Computed values

r²SCAN gives rhombohedral AsF6In in R-3, no. 148 an electron density of states mass of 1.8 m_e, an effective density of conduction states at 300 K of 6e+19 per cm³, a distance to the next conduction band of 2.10 eV, a hole mass of 5.1 m_e, a hole density of states mass of 15 m_e and an effective density of valence states at 300 K of 1.4e+21 per cm³.